Calculated properties

SrCuCl4 (space group I4/mcm) / r2SCAN (remark: not the ground state) / unit cell volume (Z = 4): 599.5 Å³